metacinnabar (HgS) | PBEsol | conventional cell volume (8 atoms): 204.2 Å³
Pb7HgTe8 (Pmmm) | PET-OMAD-S (machine-learned potential) | unit-cell volume: 522.5 Å³ | number of formula units Z: 1 | volume per atom: 32.66 Å³